r²SCAN+U gives Rb2NaPuCl6 (No. 14) a sizes of spin moments (with spin-orbit coupling, Pu) of 4.54 μB and a net spin moment (with spin-orbit coupling) of 4.85 μB per formula unit. r²SCAN+rVV10 predicts that Gd4OsBr4 (C2/c) has a sizes of spin moments (with spin-orbit coupling, Gd) of 7.10 μB. r2SCAN meta-GGA gives YNiIrGe2 (No. 119) a sizes of spin moments (with spin-orbit coupling, Ni) of 0.46 μB and a sizes of spin moments (with spin-orbit coupling, Ir) of 0.16 μB. r2SCAN meta-GGA predicts that WFeB2 (No. 38) has a sizes of spin moments (with spin-orbit coupling, Fe) of 2.17 μB and a net spin moment (with spin-orbit coupling) of 2.23 μB per formula unit. r2SCAN meta-GGA gives Ni3VTe2Se2 (No. 35) a sizes of spin moments (with spin-orbit coupling, Ni) of 0.51 μB, a sizes of spin moments (with spin-orbit coupling, V) of 0.49 μB and a net spin moment (with spin-orbit coupling) of 2.46 μB per formula unit. r2SCAN meta-GGA predicts that Ba2BiNpO6 (No. 12) has a sizes of spin moments (with spin-orbit coupling, Np) of 1.71 μB. r²SCAN+U gives GaCrTeO6 (No. 102) a sizes of spin moments (with spin-orbit coupling, Cr) of 2.43 μB. r2SCAN meta-GGA gives RhPt2Cu (No. 139) a sizes of spin moments (with spin-orbit coupling, Rh) of 0.00 μB and a net spin moment (with spin-orbit coupling) of 0.00 μB per formula unit. r2SCAN meta-GGA predicts that La2YbH8 (Immm) has a sizes of spin moments (with spin-orbit coupling, Yb) of 0.14 μB and a net spin moment (with spin-orbit coupling) of 0.12 μB per formula unit. r²SCAN+rVV10 gives Pu3Cl7F (No. 8) a sizes of spin moments (with spin-orbit coupling, Pu) of 4.57 μB and a net spin moment (with spin-orbit coupling) of 15.57 μB per formula unit. r2SCAN meta-GGA gives CoIrS4 (P21/c) a sizes of spin moments (with spin-orbit coupling, Co) of 1.67 μB and a net spin moment (with spin-orbit coupling) of 1.91 μB per formula unit. r2SCAN meta-GGA predicts that CrPd6Pt2 (No. 2) has a sizes of spin moments (with spin-orbit coupling, Cr) of 3.16 μB. r2SCAN meta-GGA predicts that Ta2Fe3Ir (No. 194) has a sizes of spin moments (with spin-orbit coupling, Fe) of 2.61 μB. r2SCAN meta-GGA gives Rb4IrO4 (No. 87) a sizes of spin moments (with spin-orbit coupling, Ir) of 1.12 μB and a sizes of spin moments (with spin-orbit coupling, O) of 0.27 μB. r2SCAN meta-GGA predicts that GaPuO4(OH)2 (No. 2) has a sizes of spin moments (with spin-orbit coupling, Pu) of 0.94 μB. r2SCAN meta-GGA predicts that FePd2Te2 (No. 72) has a sizes of spin moments (with spin-orbit coupling, Fe) of 2.95 μB and a net spin moment (with spin-orbit coupling) of 2.89 μB per formula unit. r2SCAN meta-GGA gives KNiUS4 (No. 11) a sizes of spin moments (with spin-orbit coupling, Ni) of 0.92 μB and a sizes of spin moments (with spin-orbit coupling, U) of 1.43 μB. r2SCAN meta-GGA gives LiNp2VO8 (No. 65) a sizes of spin moments (with spin-orbit coupling, Np) of 1.21 μB, a sizes of spin moments (with spin-orbit coupling, V) of 0.88 μB and a net spin moment (with spin-orbit coupling) of 3.78 μB per formula unit. r²SCAN+U+rVV10 gives KTl2CrBr6 (No. 148) a sizes of spin moments (with spin-orbit coupling, Cr) of 2.89 μB and a net spin moment (with spin-orbit coupling) of 3.00 μB per formula unit. r²SCAN+rVV10 gives Li2SbBr6 (No. 58) a sizes of spin moments (with spin-orbit coupling, Sb) of 0.15 μB. r²SCAN+rVV10 predicts that K3Sc2NpTe6 (No. 12) has a sizes of spin moments (with spin-orbit coupling, Np) of 3.68 μB. r2SCAN meta-GGA gives CoNi2Pt (P4/mmm) a sizes of spin moments (with spin-orbit coupling, Co) of 2.11 μB, a sizes of spin moments (with spin-orbit coupling, Ni) of 0.90 μB, a sizes of spin moments (with spin-orbit coupling, Pt) of 0.40 μB and a net spin moment (with spin-orbit coupling) of 4.06 μB per formula unit. r2SCAN meta-GGA predicts that Hf2Ag3Au (No. 99) has a sizes of spin moments (with spin-orbit coupling, Hf) of 0.19 μB. r²SCAN+rVV10 gives CsCeTe2 (R-3m) a sizes of spin moments (with spin-orbit coupling, Ce) of 1.04 μB.